First-principles data

According to r2SCAN+rVV10 with HSE06 band edges, R-3 ZnSnF6(01-12) on I-42d AgGaTe2(101) has a valence band offset Ev(ZnSnF6) − Ev(AgGaTe2) of -5.47 eV and a conduction band offset Ec(ZnSnF6) − Ec(AgGaTe2) of -0.20 eV.